First-principles data

tetragonal In2VCl5Br in No. 107 was studied in PET-OMat-S (machine-learned potential), where its volume of the conventional unit cell equals 526.0 Å³ and its number of formula units Z equals 2.
trigonal PbAs2O6 in No. 162 was studied in r²SCAN, where its volume of the conventional unit cell equals 114.5 Å³, its number of atoms in the cell equals 9 and its volume per atom equals 12.72 Å³.
Within PET-OMat-S (machine-learned potential), tetragonal Ta3B2 in No. 127 is found to have a volume of the conventional unit cell of 127.3 Å³, a number of atoms in the cell of 10 and a volume per atom of 12.73 Å³.
Within GGA-PBEsol, HfTa2N3 in P-3m1 is found to have a volume of the conventional unit cell (Z = 1) of 64.44 Å³.
Within PET-OMat-S+D3(BJ) (machine-learned potential), orthorhombic C2Cl4N3P in No. 63 is found to have a volume of the conventional unit cell (40 atoms) of 781.4 Å³.
Within r²SCAN+rVV10, cubic Cs2NaVCl6 in No. 225 is found to have a volume of the conventional unit cell of 1077 Å³ and a number of atoms in the cell of 40.
Within r²SCAN+U, tetragonal NiRhNbO6 in No. 102 is found to have a volume of the conventional unit cell (Z = 2) of 194.2 Å³.
Within PET-OMat-S (machine-learned potential), rock-salt GeSe in Fm-3m is found to have a volume of the conventional unit cell of 182.3 Å³, a number of formula units Z of 4 and a volume per atom of 22.79 Å³.
orthorhombic Ba6AgAu2 in No. 58 was studied in r²SCAN, where its volume of the conventional unit cell (Z = 2) equals 899.8 Å³.
Within GGA-PBEsol, tetragonal Fe5Mn4Pt in No. 123 is found to have a volume of the conventional unit cell of 111.7 Å³ and a number of formula units Z of 1.
Within r²SCAN, hexagonal Ti2Ge in No. 189 is found to have a volume of the conventional unit cell of 146.2 Å³ and a number of atoms in the cell of 9.
Within GGA-PBE, hexagonal cesium manganese iodide in No. 194 is found to have a volume of the conventional unit cell (Z = 2) of 423.0 Å³ and a volume per atom of 42.30 Å³.